{"compound": "Hf4CdC3", "space_group": "P63/mmc", "method": "r²SCAN", "unit cell volume [Å³]": 239.9, "number of formula units Z": 2}